DFT results

Task: estimate the r²SCAN result for zirconium monoboride (ZrB) (space group Pnma, #62).
Answer: net magnetization 0.00 μ_B/atom

Q: What does HSE06 with spin–orbit coupling give for holes in AgCuIn2S4 (space group I-42m)?
A: The peak τ-scaled power factor σS²/τ at 300 K under the constraint abs(S) ≥ 100 μV K⁻¹ is 13 ×10¹⁰ W/(m K² s).

Task: estimate the LDA result for VHfS2Se2 (space group Pm, #6).
Answer: computed band-gap energy 0.00 eV

Task: estimate the r²SCAN with HSE06 band edges result for cerium at the indium position in ordered In0.5Al0.5P (space group P-4m2, #115).
Answer: number of singly occupied orbitals in the +1 charge state 0.00 and number of singly occupied orbitals in the 0 charge state 1

Q: What does HSE06 give for AlCeK2Si4O12 (space group C2/c, #15)?
A: The computed band-gap energy is 3.57 eV.

Task: estimate the r²SCAN+rVV10 result for AuLaS2 (space group Pc, #7).
Answer: first-neighbor distance r(Au–S) 2.29 Å and first-neighbor distance r(La–S) 2.84 Å

Task: estimate the r²SCAN+rVV10 result for non-crystalline Ag0.13Ge0.19Sb0.38Te0.3 (remark: a learned potential made the glass).
Answer: density 6.28 g/cm^3

Q: What does r²SCAN give for HfTaCAs (space group P63mc)?
A: The second-order elastic constant C11 is 350 GPa, the second-order elastic constant C12 is 111 GPa, the second-order elastic constant C13 is 142 GPa, the second-order elastic constant C33 is 386 GPa and the second-order elastic constant C44 is 180 GPa.

Q: What does r²SCAN give for RuSbP (space group P2_1/c, #14)?
A: The plasma frequency is 2.74 eV, the √⟨v_F²⟩ is 3.24 ×10⁵ m/s, the figure of merit ρ_0λ is 22.7 ×10⁻¹⁶ Ω m², the minimum plasma energy ħω_p is 2.48 eV, the maximum Drude plasma frequency is 2.87 eV and the ρλ along the most favorable axis is 20.2 ×10⁻¹⁶ Ω m².

Task: estimate the RPBE result for scheelite-type strontium molybdate(VI) (remark: the highest polar mode's).
Answer: TO(Γ) frequency 775 1/cm

Q: What does r²SCAN+rVV10 give for ZnBaCl4 (space group Pnna, #52)?
A: The c_v at 298 K is 0.412 J g⁻¹ K⁻¹.

Task: estimate the HISS+SOC result for Lu2AsTe (space group P-6m2) (remark: doubtful: it includes the strain energy of another functional's geometry).
Answer: energy per atom referenced to the P63/mmc atomic arrangement 119.3 meV per atom